Computed values

Sr3MgPtO6 (R-3c), electrons / r²SCAN + spin-orbit coupling (remark: The electrons are so heavy that they may hop rather than move in bands, which the calculation assumes) / maximum PF/τ at room temperature: 14 ×10¹⁰ W/(m K² s) / maximum PF/τ at 600 K: 19 ×10¹⁰ W/(m K² s) / maximum PF/τ at 900 K: 18 ×10¹⁰ W/(m K² s)